Calculated properties

With r2SCAN+U, we obtain for ZnMn(CO3)2 (R-3) (at 300 K) a frequency at 50% cumulative lattice thermal conductivity of 87 1/cm and a frequency at 90% cumulative lattice thermal conductivity of 221 1/cm.